DFT results

Crystal, Space group, Functional, Fermi-level density of states g(EF) in the presence of SOC [per eV per atom]
CuAu7Al2 intermetallic, I4/mmm, r2SCAN meta-GGA, 0.32